Simulation summary

When Pnnm RuSb<sub>2</sub>(010) covered by C2/m AlWO<sub>4</sub>(20-1) is calculated with r2SCAN+rVV10, the work of separation is 0.70 J/m², the shortest distance across is 2.03 Å and the interface dipole is 0.46 eV.